DFT results

1. Cs2MnP2O7 [Cm]: r2SCAN+U formation energy -2.50 eV per atom